Computed values

formula, symmetry, system, functional, result, measured
orthorhombic As4 Ca2 Cu3, Ibam, -, r2SCAN, interband ε2 (0.5 eV) 17; interband ε2 (0.75 eV) 12; interband ε2 (1 eV) 9.8; interband ε2 (1.25 eV) 12; interband ε2 (1.5 eV) 14; interband ε2 (2 eV) 15, -
monoclinic Ge5 Ir2, C2/c, -, r2SCAN, formation energy -0.15 eV per atom, -
monoclinic Na2 Se3 Sn1, P2₁/c, -, r²SCAN+rVV10, shear modulus 9.0 GPa; Young's modulus 23.1 GPa; Poisson ratio 0.29; density 4.07 g/cm³; hydrostatic bulk modulus 17.9 GPa; universal anisotropy index 0.83, "Na2 Se3 Sn1 (orthorhombic): density = 3.86 g/cm³ (single crystal, calculated from X-ray cell)"
orthorhombic Al1 Bi2 Cs3, Ibam, -, r²SCAN+rVV10, nearest neighbours (Al–Bi) 2.85 Å; nearest neighbours (Cs–Bi) 3.76 Å; nearest neighbours (Cs–Cs) 3.76 Å, -
cubic Al1 Cu1 Ir1 Mg1, F4̄3m, Mössbauer signal from 193Ir nuclei, r2SCAN, isomer shift against Ir metal (Ir) 0.90 mm/s; quadrupole splitting (Ir) 0.00 mm/s, -
tetragonal Mg1 Pt5, P4/mmm, -, PBEsol, density of states within about 0.2 eV of the Fermi level 1.226 states/eV per atom; shear modulus (Hill average) 73.82 GPa; Young's modulus (Hill average) 199.7 GPa; elastic constant C11 376.1 GPa; elastic constant C12 121.0 GPa; elastic constant C13 184.0 GPa, -
monoclinic Pt1 Si3 Y3, C2/m, -, r2SCAN, states at Fermi level with spin-orbit coupling 0.53 per eV per atom; cohesive energy with spin-orbit coupling 5.53 eV/atom, -
zircon-type ScVO4, I41/amd, -, HSE06+BSE, binding energy of the lowest direct exciton 0.782 eV; refractive index at 589 nm with excitons 2.262, -
monoclinic Cu1 Mg1 O6 Se2, C2/m, -, r²SCAN+U, quadrupole coupling size (Mg) 7.13 MHz; highest NQR line (Mg) 1.99 MHz; field gradient Vzz (Se) -34.5 ×10²¹ V/m²; field gradient's asymmetry (Se) 0.19, -
trigonal Ba1 Hf1 N2 O8, P3̄m1, -, HSE06, calculated smallest direct gap 5.065 eV; median energy of the optical transitions 11.93 eV, -
rhombohedral La1 Rh8 Sr3, R3m, -, r2SCAN, formation energy -0.39 eV per atom, -
tetragonal Ge2 Ni2 Tm1, I4/mmm, -, r2SCAN, quadrupole coupling size (Ge) 32.9 MHz; highest NQR line (Ge) 5.48 MHz, -